* La₆AsP₂Te₃ [C2/m]: r2SCAN+rVV10 formation energy per atom -1.91 eV per atom
* Y₃Au₂Zn₂Si₄ [Immm]: r²SCAN formation energy per atom -0.66 eV per atom
* Ag₂HgSnS₄ [Pmn2₁]: HSE06+D3 formation energy per atom -0.30 eV per atom
* NaCaYCdF8 [I-4m2]: r²SCAN formation energy per atom -3.68 eV per atom
* PtCuAl [Imm2]: LDA formation energy per atom -0.63 eV per atom
* Sr₃Th₃UN₈ [R3̄m]: r²SCAN formation energy per atom -1.53 eV per atom
* Cd3MgS2Te2 [Pm]: r²SCAN formation energy per atom -0.78 eV per atom
* Al₂Mo₃O₈ [P6₃mc]: r²SCAN formation energy per atom -2.43 eV per atom
* DyNi₂P₂ [I4/mmm]: r²SCAN formation energy per atom -1.09 eV per atom
* RbAuPo [Cmcm]: r2SCAN+rVV10 formation energy per atom -0.54 eV per atom
* Be₂Sn₂AsP₃ [C2]: r²SCAN formation energy per atom -0.28 eV per atom
* La5GeS5 [C2/m]: r2SCAN+rVV10 formation energy per atom -2.18 eV per atom